Calculated properties

When PdCeCsS<sub>3</sub> [P2<sub>1</sub>/m] is calculated with r²SCAN+rVV10, the unscreened intraband plasma energy is 1.38 eV, the lowest principal unscreened plasma frequency is 0.10 eV, the lowest plasmon energy ħω_pl is 15.40 eV, the interband absorption edge is 0.35 eV, the absorptance averaged over the solar spectrum in the opaque limit is 76 % and the VLT (10 nm film) is 63 %.

When Cu<sub>3</sub>Li [Pm-3m] is calculated with LDA, the formation energy per atom is -0.03 eV per atom.

We ran DD-RSH-CAM on a hydrogen interstitial defect (H<sub>i</sub>) in silver copper sulfide (AgCuS) [Pnma] and found that its (+/-) thermodynamic transition level above the valence band edge is 0.83 eV and its (+/-) thermodynamic transition level below the conduction band edge is 0.51 eV.

We ran PBEsol+DMFT on NiMnFe<sub>2</sub> [Fm-3m] (on the lattice of Fe2MnPt) and found that its maximum long-time d-shell magnetic moment in the paramagnetic phase is 3.427 Bohr magnetons and its maximum equal-time d-shell moment is 3.627 Bohr magnetons.